r2SCAN meta-GGA predicts that Zn$_{4}$Ge$_{5}$P$_{6}$Te [F$\bar{4}$3m, #216] has a unit cell volume of 1359 Å³ and a number of atoms in the cell of 64.

r2SCAN meta-GGA predicts that Ir3O7 [P21/c] has a volume of the unit cell (Z = 4) of 430.4 Å³.